DFT results

Crystal	Symmetry	Functional	Result
Co9FeTa2	P4/mmm	r²SCAN	Ta-site V_zz -0.95 ×10²¹ V/m²; η_Q(Ta) 0.00; unsigned quadrupole coupling constant (QCC) of Ta 72.8 MHz; highest Ta NQR frequency 15.6 MHz; Fe-site V_zz 0.25 ×10²¹ V/m²; η_Q(Fe) 0.00
ZnAu4PdMg2	P4/mmm	r²SCAN	Pd-site V_zz -3.76 ×10²¹ V/m²; η_Q(Pd) 0.00; unsigned quadrupole coupling constant (QCC) of Pd 59.9 MHz; highest Pd NQR frequency 18.0 MHz; Zn-site V_zz -0.22 ×10²¹ V/m²; η_Q(Zn) 0.00
Al2AgCa8	Immm	r²SCAN	Ag-site V_zz -10.7 ×10²¹ V/m²; η_Q(Ag) 0.80; Al-site V_zz -1.22 ×10²¹ V/m²; η_Q(Al) 0.62; unsigned quadrupole coupling constant (QCC) of Al 4.32 MHz; highest Al NQR frequency 1.22 MHz
CrZr3S8	R-3m	r²SCAN+rVV10	Cr-site V_zz -2.55 ×10²¹ V/m²; η_Q(Cr) 0.01; unsigned quadrupole coupling constant (QCC) of Cr 9.27 MHz; highest Cr NQR frequency 4.63 MHz; Zr-site V_zz 1.55 ×10²¹ V/m²; η_Q(Zr) 0.08